| formula | space group | case | functional | remark | result |
|---|---|---|---|---|---|
| Na2Si2O5 | P21/c | free carriers (electrons) | HSE06+SOC | - | Seebeck coefficient at 300 K (doping 1e+18 per cm³) -402 μV/K; Seebeck coefficient at 300 K (doping 1e+19 per cm³) -211 μV/K; Seebeck coefficient at 300 K (doping 1e+20 per cm³) -71 μV/K |
| Nb2MoO8 | P1 | mobile holes (h⁺) | HSE06+SOC | - | Seebeck coefficient at 300 K (doping 1e+18 per cm³) 655 μV/K; Seebeck coefficient at 300 K (doping 1e+19 per cm³) 457 μV/K; Seebeck coefficient at 300 K (doping 1e+20 per cm³) 263 μV/K; Seebeck coefficient at 300 K (doping 1e+21 per cm³) 94 μV/K |
| Y2Se3 | Fddd | electrons | r2SCAN+SOC | - | Seebeck coefficient at 300 K (doping 1e+18 per cm³) -493 μV/K; Seebeck coefficient at 300 K (doping 1e+19 per cm³) -299 μV/K; Seebeck coefficient at 300 K (doping 1e+20 per cm³) -130 μV/K; Seebeck coefficient at 300 K (doping 1e+21 per cm³) -29 μV/K |
| cubic perovskite NdAlO3 | - | mobile holes (h⁺) | HSE06 | - | Seebeck coefficient at 300 K (doping 1e+18 per cm³) 633 μV/K; Seebeck coefficient at 300 K (doping 1e+19 per cm³) 435 μV/K; Seebeck coefficient at 300 K (doping 1e+20 per cm³) 243 μV/K; Seebeck coefficient at 300 K (doping 1e+21 per cm³) 89 μV/K |
| Nb9VO25 | I-4 | holes | r2SCAN+SOC | The holes are so heavy that they may hop rather than move in bands, which the calculation assumes | Seebeck coefficient at 300 K (doping 1e+18 per cm³) 667 μV/K; Seebeck coefficient at 300 K (doping 1e+19 per cm³) 469 μV/K; Seebeck coefficient at 300 K (doping 1e+20 per cm³) 273 μV/K; Seebeck coefficient at 300 K (doping 1e+21 per cm³) 97 μV/K |
| BeSO4 | I-4 | mobile holes (h⁺) | r2SCAN+SOC | The holes are so heavy that they may hop rather than move in bands, which the calculation assumes | Seebeck coefficient at 300 K (doping 1e+18 per cm³) 854 μV/K; Seebeck coefficient at 300 K (doping 1e+19 per cm³) 655 μV/K; Seebeck coefficient at 300 K (doping 1e+20 per cm³) 457 μV/K; Seebeck coefficient at 300 K (doping 1e+21 per cm³) 261 μV/K |
| Te2SO7 | Pmn21 | free carriers (electrons) | HSE06+SOC | - | Seebeck coefficient at 300 K (doping 1e+18 per cm³) -651 μV/K; Seebeck coefficient at 300 K (doping 1e+19 per cm³) -453 μV/K; Seebeck coefficient at 300 K (doping 1e+20 per cm³) -262 μV/K; Seebeck coefficient at 300 K (doping 1e+21 per cm³) -99 μV/K |
| aphthitalite (K3Na(SO4)2) | - | free carriers (electrons) | HSE06+SOC | - | Seebeck coefficient at 300 K (doping 1e+18 per cm³) -406 μV/K; Seebeck coefficient at 300 K (doping 1e+19 per cm³) -215 μV/K; Seebeck coefficient at 300 K (doping 1e+20 per cm³) -69 μV/K |